Ba2MgO3 in C2/c | r2SCAN shifted to the HSE06 gap | refractive index at 589 nm (along a): 1.91 | refractive index at 589 nm (along c): 1.92 | refractive index at 589 nm (along b): 1.92
BaCuP in P-6m2 | r2SCAN | nearest neighbours (Cu–P): 2.41 Å | nearest neighbours (Ba–Cu): 3.33 Å
Tl2PdCl4 in P4/mmm | r2SCAN+rVV10 | nearest neighbours (Pd–Cl): 2.32 Å | nearest neighbours (Tl–Cl): 3.25 Å
Sr2NiPt4Ge3 in P-4m2 | r2SCAN | states at the Fermi level per eV per atom of its element (Sr 4d): 0.35 | states at the Fermi level per eV per atom of its element (Ni 3d): 0.90 | states at the Fermi level per eV per atom of its element (Pt 5d): 0.37 | states at the Fermi level per eV per atom of its element (Ge 4s): 0.044 | states at the Fermi level per eV per atom of its element (Ge 4p): 0.49
Lu2AsTe in P63/mmc | MACE-MPA-0 (machine-learned potential) | elastic constant C44: 39.50 GPa | Poisson's ratio (Hill average): 0.263 | longitudinal speed of sound in a polycrystal: 3.433 km/s | transverse speed of sound in a polycrystal: 1.948 km/s | elastic Debye temperature: 219.6 K
MgPdPt6 in P4/mmm | r2SCAN | mean interband ε2 from 800 to 2500 nm: 66
a-Nb2O5-HfO2-Ta2O5-TiO2 (molar ratio 34.8:43.5:10.1:11.6) | r2SCAN+rVV10 (remark: a learned potential made the glass) | harmonic heat capacity (100 K): 0.156 J/(g K) | harmonic heat capacity (150 K): 0.233 J/(g K) | harmonic heat capacity (200 K): 0.293 J/(g K) | harmonic heat capacity (250 K): 0.338 J/(g K) | harmonic heat capacity (300 K): 0.372 J/(g K) | harmonic heat capacity (400 K): 0.416 J/(g K)
CoCuIn in I4mm | MACE-MPA-0 (machine-learned potential) | lowest optical phonon at the zone centre (negative if imaginary): 129.7 cm⁻¹